Calculations on F-43m AlP(110) on P-4m2 AlInP2(112) [zincblende (110)] with r²SCAN+rVV10 yield a work of separation of 2.12 J/m2, a minimum atom–atom distance between film and substrate of 2.37 angstrom and a dipole potential step across the interface of 0.101 eV.
With r²SCAN+rVV10, we obtain for bcc V(100) on a 4H SiC(10-10) substrate (remark: this method failed a lab check: work of separation) a work of separation of 4.56 J/m2.
Calculations on tetragonal CdIn2F4 in I4/mmm, #139 with hybrid DFT (HSE06) yield a computed direct band gap of 1.97 eV and a computed energy gap including spin-orbit interaction of 1.15 eV.
Calculations on tetragonal Cu15Zn4Ge in P4/mmm, #123 with DFT (r2SCAN) yield a shortest Cu–Cu distance of 2.56 angstrom, a NN Cu–Zn separation of 2.56 angstrom and a NN Cu–Ge separation of 2.58 angstrom.
Calculations on monoclinic SrAlSiN3 in P21, #4 (at a temperature of 300 K) with DFT (r2SCAN) yield a lattice thermal conductivity κL of 18 W/(m K), a lattice thermal conductivity without isotope scattering of 18 W/(m K), a lattice thermal conductivity of a polycrystal with 100 nm grains of 7.4 W/(m K), a lattice thermal diffusivity of 8.2 mm²/s, a volumetric specific heat at constant volume of 2.23 MJ/(m³ K) and a Cv-weighted anharmonic phonon linewidth as % of frequency of 0.93.
With r²SCAN+rVV10, we obtain for the 119Sn Mössbauer spectrum of KTlSnSe2 in C2/m a Sn Mössbauer isomer shift with respect to CaSnO3 or SnO2 of 2.87 mm/s, a quadrupole splitting (QS) at the Sn site of 1.40 mm/s, an EFG tensor eigenvalue Vzz for Sn of -16.9 ×10²¹ V/m² and an EFG asymmetry (Sn) of 0.17.
With r²SCAN+rVV10, we obtain for cubic SrF2(111) on a graphene substrate (remark: an idealized interface; this method failed its lab check) a reciprocal of the relaxed-ion interface capacitance per unit area of 6.2 m²/F and an interface contribution to EOT (relaxed ions) of 2.1 angstrom.
With r²SCAN+SOC, we obtain for Hf on the La site (Hf_{La}) in tetragonal La2Cu2O5 in P42/m, #84 (1 in every 8 substituted) a density of electronic states g(E) within roughly 0.4 eV on either side of the Fermi level of 0.355 states/eV per atom.